First-principles data

Cr$_2$YSrO$_8$ in F222, orthorhombic | r2SCAN+U | energy above the convex hull: 54 meV per atom | ρ: 4.04 g/cm3
samarium formate in R3m, rhombohedral | r2SCAN (remark: 4f levels left out) | energy above the convex hull: 125 meV per atom | ρ: 3.70 g/cm3
Cu$_2$Ag$_2$TeO$_6$ in C2/m, monoclinic | r2SCAN | energy above the convex hull: 11 meV per atom | E$_{coh}$ per atom: 3.70 eV atom⁻¹ | ρ: 6.23 g/cm3 | DFT+SOC formation energy: -0.703 eV atom⁻¹
BaCo(PO4)2 in C2/m | r2SCAN+U | energy above the convex hull: 79 meV per atom | ρ: 4.21 g/cm3
W$_2$Ba$_6$ON$_6$ in R$\bar{3}$, rhombohedral | r2SCAN | energy above the convex hull: 80 meV per atom | E$_{coh}$ per atom: 5.18 eV atom⁻¹ | ρ: 6.38 g/cm3 | DFT+SOC formation energy: -1.196 eV atom⁻¹
BaNaSbS$_3$ in P2$_1$/c, monoclinic | r2SCAN+rVV10 | energy above the convex hull: 0.0 meV per atom | E$_{coh}$ per atom: 3.95 eV atom⁻¹ | ρ: 3.88 g/cm3 | DFT+SOC formation energy: -1.379 eV atom⁻¹
PtMgCuO$_4$ in Imma, orthorhombic | r2SCAN | energy above the convex hull: 46 meV per atom | E$_{coh}$ per atom: 4.56 eV atom⁻¹ | ρ: 7.33 g/cm3 | DFT+SOC formation energy: -1.338 eV atom⁻¹
carlfriesite (CaTe$_3$O$_8$) | r2SCAN | energy above the convex hull: 0.0 meV per atom | E$_{coh}$ per atom: 4.17 eV atom⁻¹ | ρ: 5.65 g/cm3 | DFT+SOC formation energy: -1.522 eV atom⁻¹; vs measured: density 5.699 g/cm³ (carlfriesite, calculated from cell, X-ray)
BiEuRb in P4/nmm, tetragonal | r2SCAN+rVV10 | energy above the convex hull: 15 meV per atom | E$_{coh}$ per atom: 2.74 eV atom⁻¹ | ρ: 5.52 g/cm3 | DFT+SOC formation energy: -0.800 eV atom⁻¹
Au$_2$TlRbS$_2$ in Amm2, orthorhombic | r2SCAN+rVV10 | energy above the convex hull: 19 meV per atom | E$_{coh}$ per atom: 3.39 eV atom⁻¹ | ρ: 7.51 g/cm3 | DFT+SOC formation energy: -0.528 eV atom⁻¹
TaEuK$_5$P$_4$ in Cc, monoclinic | r2SCAN+rVV10 | energy above the convex hull: 0.0 meV per atom | E$_{coh}$ per atom: 3.45 eV atom⁻¹ | ρ: 3.26 g/cm3 | DFT+SOC formation energy: -0.766 eV atom⁻¹
AcNaCl$_4$ in I4$_1$/amd, tetragonal | r2SCAN+rVV10 | energy above the convex hull: 60 meV per atom | E$_{coh}$ per atom: 4.33 eV atom⁻¹ | ρ: 3.92 g/cm3 | DFT+SOC formation energy: -2.626 eV atom⁻¹
ZrBa$_4$As$_4$ in P4$_2$/nmc, tetragonal | r2SCAN+rVV10 | energy above the convex hull: 3 meV per atom | E$_{coh}$ per atom: 4.37 eV atom⁻¹ | ρ: 4.93 g/cm3
CuK$_2$Br$_2$Cl$_2$ in Fmmm, orthorhombic | r2SCAN+rVV10 | energy above the convex hull: 17 meV per atom | E$_{coh}$ per atom: 3.13 eV atom⁻¹ | ρ: 2.97 g/cm3
C12H12Br2N8 in C2/c | r2SCAN+rVV10 | energy above the convex hull: 337 meV per atom | E$_{coh}$ per atom: 4.71 eV atom⁻¹ | ρ: 1.91 g/cm3
RuTe8Cl2 in C2/c | r2SCAN+rVV10 | energy above the convex hull: 14 meV per atom | E$_{coh}$ per atom: 2.96 eV atom⁻¹ | ρ: 6.10 g/cm3 | DFT+SOC formation energy: -0.288 eV atom⁻¹